When Sr3Cu2TaO9 (P-3m1) is calculated with DFT (r2SCAN), the ħω_p is 1.92 eV, the rms band velocity at the Fermi level is 2.22 ×10⁵ m/s, the electrical resistivity times electron MFP is 32.3 ×10⁻¹⁶ Ω m², the lowest plasma frequency ωp is 1.79 eV, the ωp,max is 1.98 eV and the ρ × λ (best axis) is 30.7 ×10⁻¹⁶ Ω m². We ran DFT (r2SCAN) on Zr4C2P (Cmcm) and found that its ħω_p is 2.84 eV, its rms band velocity at the Fermi level is 4.00 ×10⁵ m/s, its electrical resistivity times electron MFP is 25.8 ×10⁻¹⁶ Ω m², its lowest plasma frequency ωp is 2.48 eV, its ωp,max is 3.29 eV and its ρ × λ (best axis) is 20.1 ×10⁻¹⁶ Ω m². We ran DFT (r2SCAN) on Al₂Ga₅Zn₄ (#12) and found that its ħω_p is 7.38 eV, its rms band velocity at the Fermi level is 10.2 ×10⁵ m/s, its electrical resistivity times electron MFP is 10.1 ×10⁻¹⁶ Ω m², its lowest plasma frequency ωp is 6.24 eV, its ωp,max is 8.01 eV and its ρ × λ (best axis) is 8.99 ×10⁻¹⁶ Ω m². We ran r2SCAN+U on OsCuTlO₅ (#15) and found that its ħω_p is 1.23 eV, its rms band velocity at the Fermi level is 2.69 ×10⁵ m/s, its electrical resistivity times electron MFP is 99.1 ×10⁻¹⁶ Ω m², its lowest plasma frequency ωp is 0.75 eV, its ωp,max is 1.44 eV and its ρ × λ (best axis) is 74.9 ×10⁻¹⁶ Ω m². We ran DFT (r2SCAN) on In₄MgSc₅ (#47) and found that its ħω_p is 2.87 eV, its rms band velocity at the Fermi level is 3.58 ×10⁵ m/s, its electrical resistivity times electron MFP is 24.2 ×10⁻¹⁶ Ω m², its lowest plasma frequency ωp is 2.22 eV, its ωp,max is 3.34 eV and its ρ × λ (best axis) is 19.4 ×10⁻¹⁶ Ω m². We ran DFT (r2SCAN) on Ga₄CuLa (#63) and found that its ħω_p is 4.47 eV, its rms band velocity at the Fermi level is 6.49 ×10⁵ m/s, its electrical resistivity times electron MFP is 17.5 ×10⁻¹⁶ Ω m², its lowest plasma frequency ωp is 4.02 eV, its ωp,max is 4.83 eV and its ρ × λ (best axis) is 15.4 ×10⁻¹⁶ Ω m². When Er2NiAs2 (P63/mmc) is calculated with DFT (r2SCAN), the ħω_p is 2.10 eV, the rms band velocity at the Fermi level is 3.99 ×10⁵ m/s, the electrical resistivity times electron MFP is 48.2 ×10⁻¹⁶ Ω m², the lowest plasma frequency ωp is 1.69 eV, the ωp,max is 2.28 eV and the ρ × λ (best axis) is 42.9 ×10⁻¹⁶ Ω m². When V4W (R-3m) is calculated with DFT (r2SCAN), the ħω_p is 5.40 eV, the rms band velocity at the Fermi level is 3.52 ×10⁵ m/s, the electrical resistivity times electron MFP is 6.67 ×10⁻¹⁶ Ω m², the lowest plasma frequency ωp is 4.75 eV, the ωp,max is 5.70 eV and the ρ × λ (best axis) is 5.80 ×10⁻¹⁶ Ω m². When TiNbPdZn (P4mm) is calculated with DFT (r2SCAN), the ħω_p is 3.95 eV, the rms band velocity at the Fermi level is 3.44 ×10⁵ m/s, the electrical resistivity times electron MFP is 12.7 ×10⁻¹⁶ Ω m², the lowest plasma frequency ωp is 3.65 eV, the ωp,max is 4.09 eV and the ρ × λ (best axis) is 10.9 ×10⁻¹⁶ Ω m². When Ga₂CuPt₄Y (#166) is calculated with DFT (r2SCAN), the ħω_p is 4.88 eV, the rms band velocity at the Fermi level is 6.85 ×10⁵ m/s, the electrical resistivity times electron MFP is 15.2 ×10⁻¹⁶ Ω m², the lowest plasma frequency ωp is 3.19 eV, the ωp,max is 5.53 eV and the ρ × λ (best axis) is 11.8 ×10⁻¹⁶ Ω m². When Ta₃TiCa₄N₈ (#166) is calculated with DFT (r2SCAN), the ħω_p is 4.69 eV, the rms band velocity at the Fermi level is 5.89 ×10⁵ m/s, the electrical resistivity times electron MFP is 13.7 ×10⁻¹⁶ Ω m², the lowest plasma frequency ωp is 3.78 eV, the ωp,max is 5.08 eV and the ρ × λ (best axis) is 11.9 ×10⁻¹⁶ Ω m². We ran DFT (r2SCAN) on PtLaRa₂O₆ (#225) and found that its ħω_p is 1.37 eV, its rms band velocity at the Fermi level is 1.42 ×10⁵ m/s, its electrical resistivity times electron MFP is 39.9 ×10⁻¹⁶ Ω m² and its degree of transport spin polarisation is -100 %. When Pd2PtAl (I4/mcm) is calculated with DFT (r2SCAN), the ħω_p is 4.86 eV, the rms band velocity at the Fermi level is 4.79 ×10⁵ m/s, the electrical resistivity times electron MFP is 10.9 ×10⁻¹⁶ Ω m², the lowest plasma frequency ωp is 4.80 eV, the ωp,max is 4.89 eV and the ρ × λ (best axis) is 10.8 ×10⁻¹⁶ Ω m². When AuNiAs₄ (#14) is calculated with DFT (r2SCAN), the ħω_p is 4.08 eV, the rms band velocity at the Fermi level is 5.07 ×10⁵ m/s, the electrical resistivity times electron MFP is 15.9 ×10⁻¹⁶ Ω m², the lowest plasma frequency ωp is 3.97 eV, the ωp,max is 4.17 eV and the ρ × λ (best axis) is 15.3 ×10⁻¹⁶ Ω m². When Rh₂RuV (#123) is calculated with DFT (r2SCAN), the ħω_p is 6.27 eV, the rms band velocity at the Fermi level is 4.95 ×10⁵ m/s, the electrical resistivity times electron MFP is 6.84 ×10⁻¹⁶ Ω m², the lowest plasma frequency ωp is 5.94 eV, the ωp,max is 6.87 eV and the ρ × λ (best axis) is 6.21 ×10⁻¹⁶ Ω m². When Ti₄Hf₂C₃P₃ (#15) is calculated with DFT (r2SCAN), the ħω_p is 3.91 eV, the rms band velocity at the Fermi level is 3.73 ×10⁵ m/s, the electrical resistivity times electron MFP is 12.7 ×10⁻¹⁶ Ω m², the lowest plasma frequency ωp is 2.33 eV, the ωp,max is 4.50 eV and the ρ × λ (best axis) is 9.62 ×10⁻¹⁶ Ω m². We ran DFT (r2SCAN) on Sr4CaPd2 (Ima2) and found that its ħω_p is 1.97 eV, its rms band velocity at the Fermi level is 3.28 ×10⁵ m/s, its electrical resistivity times electron MFP is 44.4 ×10⁻¹⁶ Ω m², its lowest plasma frequency ωp is 1.63 eV, its ωp,max is 2.34 eV and its ρ × λ (best axis) is 34.1 ×10⁻¹⁶ Ω m². We ran DFT (r2SCAN) on In₂PtSr₂ (#12) and found that its ħω_p is 3.40 eV, its rms band velocity at the Fermi level is 4.87 ×10⁵ m/s, its electrical resistivity times electron MFP is 22.5 ×10⁻¹⁶ Ω m², its lowest plasma frequency ωp is 1.95 eV, its ωp,max is 4.67 eV and its ρ × λ (best axis) is 12.6 ×10⁻¹⁶ Ω m². We ran DFT (r2SCAN) on AlPt₆Ca₂B (#166) and found that its ħω_p is 3.96 eV, its rms band velocity at the Fermi level is 5.17 ×10⁵ m/s, its electrical resistivity times electron MFP is 17.0 ×10⁻¹⁶ Ω m², its lowest plasma frequency ωp is 3.81 eV, its ωp,max is 4.03 eV and its ρ × λ (best axis) is 16.0 ×10⁻¹⁶ Ω m². We ran DFT (r2SCAN) on TlCe₃ (#221) and found that its ħω_p is 1.57 eV, its rms band velocity at the Fermi level is 1.12 ×10⁵ m/s, its electrical resistivity times electron MFP is 31.9 ×10⁻¹⁶ Ω m² and its degree of transport spin polarisation is -37 %. When Rh2Ir3Cu (C2/c) is calculated with DFT (r2SCAN), the ħω_p is 3.97 eV, the rms band velocity at the Fermi level is 2.70 ×10⁵ m/s, the electrical resistivity times electron MFP is 9.55 ×10⁻¹⁶ Ω m², the lowest plasma frequency ωp is 3.28 eV, the ωp,max is 4.56 eV and the ρ × λ (best axis) is 7.95 ×10⁻¹⁶ Ω m². We ran DFT (r2SCAN) on Pt₂Ni₃Ta₂ (#12) and found that its ħω_p is 3.49 eV, its rms band velocity at the Fermi level is 3.77 ×10⁵ m/s, its electrical resistivity times electron MFP is 16.9 ×10⁻¹⁶ Ω m², its lowest plasma frequency ωp is 2.68 eV, its ωp,max is 3.92 eV and its ρ × λ (best axis) is 12.0 ×10⁻¹⁶ Ω m². When IrRu₄Ni (#38) is calculated with DFT (r2SCAN), the ħω_p is 5.45 eV, the rms band velocity at the Fermi level is 4.36 ×10⁵ m/s, the electrical resistivity times electron MFP is 7.74 ×10⁻¹⁶ Ω m², the lowest plasma frequency ωp is 3.68 eV, the ωp,max is 6.40 eV and the ρ × λ (best axis) is 6.05 ×10⁻¹⁶ Ω m². We ran DFT (r2SCAN) on Zn₂Cu₄Y₃ (#38) and found that its ħω_p is 4.10 eV, its rms band velocity at the Fermi level is 4.19 ×10⁵ m/s, its electrical resistivity times electron MFP is 13.3 ×10⁻¹⁶ Ω m², its lowest plasma frequency ωp is 3.03 eV, its ωp,max is 5.54 eV and its ρ × λ (best axis) is 7.52 ×10⁻¹⁶ Ω m².